HSE06 predicts that orthorhombic PZT 60/40 (Cmm2, no. 35) has a computed energy band gap of 3.38 eV.
HSE06 gives lacunar spinel GaV4S8 (F-43m, no. 216) a conduction-band effective mass of 0.71 m_e.
r2SCAN+rVV10 predicts that C12H8N2O9P2VZn2 (P-1) has a valence band effective density of states Nv at 300 K of 1.3e+21 cm^-3, an energy separation to the next valence band of the same spin of 0.00 eV and a ΔE to VB top of opposite spin of 1.44 eV.
r2SCAN+D3(BJ) gives Cd5Hg3O8 (P1) an atomic volume of 14.0 Å3/atom.